| Compound | Symmetry | Theory | Remark | Result |
|---|---|---|---|---|
| CrVO4-type VInO<sub>4</sub> | - | r²SCAN+rVV10 | - | volume of the conventional unit cell (Z = 4) 320.2 Å³ |
| hexagonal PdZrMg | P-62m | LDA | - | volume of the conventional unit cell (9 atoms) 161.6 Å³; volume per atom 17.96 Å³ |
| elpasolite CuNaK<sub>2</sub>F<sub>6</sub> | - | r2SCAN | - | volume of the conventional unit cell 548.8 Å³; number of atoms in the cell 40 |
| hexagonal ordered GaSe<sub>0.5</sub>S<sub>0.5</sub> | P-6m2 | revPBE+D3(BJ) | - | volume of the conventional unit cell (8 atoms) 179.8 Å³ |
| orthorhombic GaIn<sub>2</sub>P<sub>3</sub> | Imm2 | LDA | - | volume of the conventional unit cell (12 atoms) 276.7 Å³ |
| monoclinic Au<sub>4</sub>Cu<sub>5</sub>Ta | C2/m | r2SCAN | - | volume of the conventional unit cell 291.0 Å³; number of atoms in the cell 20 |
| GeSiTe2Se2 | C2 | r²SCAN+rVV10 | - | volume of the conventional unit cell 364.6 Å³; number of atoms in the cell 12 |
| GeSi7 | P-43m | PBEsol | - | volume of the conventional unit cell 162.6 Å³; number of formula units Z 1; volume per atom 20.32 Å³ |
| monoclinic SrP<sub>3</sub> | C2/m | HSE06 | - | volume of the conventional unit cell 711.7 Å³; number of formula units Z 8; volume per atom 22.24 Å³ |
| tetragonal CoTa<sub>2</sub> | I4/mcm | EAM (force field) | - | volume of the conventional unit cell 188.8 Å³; number of atoms in the cell 12 |
| tetragonal GaBP<sub>2</sub> | P-4m2 | PBEsol | - | volume of the conventional unit cell 61.87 Å³; number of atoms in the cell 4 |
| monoclinic AlAg<sub>3</sub>Ba<sub>3</sub> | C2/m | r2SCAN | - | volume of the conventional unit cell (Z = 4) 934.1 Å³ |
| CsMg2Zn2As3 | Pmmm | SevenNet-l3i5 (machine-learned potential) | - | volume of the conventional unit cell 207.3 Å³; number of formula units Z 1 |
| trigonal Ta<sub>2</sub>K<sub>3</sub>PO<sub>9</sub> | P-3m1 | PBEsol | - | volume of the conventional unit cell (Z = 1) 167.1 Å³ |
| orthorhombic In<sub>2</sub>Pt<sub>3</sub>Mg<sub>3</sub>Nd | Amm2 | r2SCAN | - | volume of the conventional unit cell (18 atoms) 369.7 Å³ |
| tetragonal HfTaN<sub>2</sub> | P4/mmm | PET-OMat-S (machine-learned potential) | - | volume of the conventional unit cell (Z = 1) 44.78 Å³ |
| rhombohedral AlIn<sub>6</sub>As<sub>6</sub>P | R3m | SevenNet-l3i5 (machine-learned potential) | - | volume of the conventional unit cell (hexagonal axes) 1189 Å³; number of formula units Z 3 |
| tetragonal Al<sub>2</sub>Mo | I4/mmm | vdW-DF-C09 | - | volume of the conventional unit cell 91.72 Å³; number of formula units Z 2; volume per atom 15.29 Å³ |
| Sr3Al2O6 | I4/mmm | HSE06 | - | volume of the conventional unit cell 282.7 Å³; number of formula units Z 2 |
| tetragonal AlCd<sub>2</sub>AgS<sub>4</sub> | I-42m | r2SCAN | - | volume of the conventional unit cell (16 atoms) 372.2 Å³ |
| BiFeO3 | P4mm | r²SCAN+U | - | volume of the conventional unit cell (Z = 1) 66.30 Å³ |
| Al2Te3 | Imm2 | LDA | - | volume of the conventional unit cell (Z = 2) 301.5 Å³; volume per atom 30.15 Å³ |
| rhombohedral AlTa<sub>2</sub>C | R3m | HSE06 | - | volume of the conventional unit cell (hexagonal axes, Z = 3) 171.1 Å³ |
| monoclinic NbPa<sub>2</sub>Na<sub>3</sub>N<sub>6</sub> | C2/m | r2SCAN | - | volume of the conventional unit cell 342.7 Å³; number of formula units Z 2; volume per atom 14.28 Å³ |
| tetragonal Zr<sub>2</sub>CsAs<sub>2</sub>N | I4/mmm | r2SCAN | - | volume of the conventional unit cell 307.4 Å³; number of formula units Z 2 |
| ScRh6C2Se2 | Pm | PET-MAD-S 1.6 (machine-learned potential) | - | volume of the conventional unit cell 159.1 Å³; number of formula units Z 1; volume per atom 14.46 Å³ |
| Ni2Pd | P-6m2 | SevenNet-l3i5 (machine-learned potential) | - | volume of the conventional unit cell (6 atoms) 75.28 Å³; volume per atom 12.55 Å³ |
| monoclinic NbPdI<sub>6</sub> | C2/m | r²SCAN+rVV10 | - | volume of the conventional unit cell (16 atoms) 580.3 Å³ |
| CrSn | P213 | MACE-MPA-0 (machine-learned potential) | not the ground state | volume of the conventional unit cell 147.8 Å³; number of formula units Z 4 |
| Rh2CdSi | P4/mmm | r2SCAN | - | volume of the conventional unit cell (Z = 1) 57.64 Å³ |
| BaMgS2 | Pmmn | PBEsol | - | volume of the conventional unit cell (Z = 2) 197.4 Å³ |
| rocksalt ScSe | Fm-3m | r2SCAN | - | volume of the conventional unit cell (Z = 4) 163.5 Å³ |